- orthorhombic BeZnO$_2$ (Pna2$_1$): r²SCAN unit cell volume 144.0 Å³, number of atoms in the cell 16
- MgIr2Al3 (P4/mmm): MACE-MPA-0 (machine-learned potential) unit cell volume (Z = 1) 92.35 Å³, volume per atom 15.39 Å³
- HgO (P3221): r2SCAN+D3(BJ) cell volume 97.68 Å³, number of formula units Z 3
- trigonal Zn$_3$MgSSe$_3$ (P3m1): PBEsol volume of the conventional unit cell (8 atoms) 179.4 Å³
- orthorhombic C$_{16}$H$_{14}$O$_2$ (P2$_1$2$_1$2): r2SCAN+rVV10 volume of the unit cell (Z = 2) 579.8 Å³
- monoclinic ZnMg$_3$O$_4$ (C2/m): rigid-ion Morse (force field) cell volume V (16 atoms) 150.5 Å³
- hexagonal NbTa$_3$Zr$_2$N$_6$ (P$\bar{6}$m2): PBEsol conventional cell volume (12 atoms) 129.8 Å³
- InB2P2As (I-4m2): PBEsol conventional cell volume 193.4 Å³, number of atoms in the cell 12